First-principles data

crystal	symmetry	functional	remark	energy of mixing from WV2 and MnV2 in the Fd-3m structure [meV/atom]
MnWV4	I-4m2	AM05	doubtful: it includes the strain energy of another functional's geometry	45.44